DFT results

1. O4Sc4SiSn (space group Cmmm, No. 65): r2SCAN+rVV10 unit cell volume 324.2 Å³, number of formula units Z 2
2. SrCaO2 (space group P4/mmm): r2SCAN volume of the conventional unit cell 62.35 Å³, number of formula units Z 1, volume per atom 15.59 Å³
3. AsP6Sb (space group R3, No. 146): LDA unit-cell volume (hexagonal axes, 24 atoms) 488.1 Å³, volume per atom 20.34 Å³
4. InSbTe3 (space group Cm): HSE06+D3(BJ) cell volume (Z = 2) 300.7 Å³, volume per atom 30.07 Å³
5. CdMg3N8Ti4 (space group P1, No. 1): r2SCAN unit cell volume (16 atoms) 204.3 Å³
6. Au2GeSSe2 (space group Cmc21, No. 36): r2SCAN cell volume V (24 atoms) 657.7 Å³, volume per atom 27.40 Å³
7. Cd3S3TeZn (space group Cm, No. 8): PET-MAD-S 1.6 (machine-learned potential) unit cell volume 416.8 Å³, number of formula units Z 2, volume per atom 26.05 Å³
8. NbO8Ta2W (space group Imm2, No. 44): PET-OMat-S (machine-learned potential) cell volume (Z = 2) 296.2 Å³
9. TaV14Mo (space group Cmmm): r2SCAN unit cell volume (32 atoms) 444.5 Å³, volume per atom 13.89 Å³
10. MoNb2V (space group C2, No. 5): HSE06 unit-cell volume 128.5 Å³, number of formula units Z 2, volume per atom 16.06 Å³
11. As3Ga4Sb (space group Amm2, No. 38): PET-OMat-S (machine-learned potential) volume of the conventional unit cell 405.9 Å³, number of formula units Z 2
12. Ba2HfO12Pb2Zr3 (space group P-4m2, No. 115): SevenNet-l3i5 (machine-learned potential) unit cell volume (20 atoms) 300.7 Å³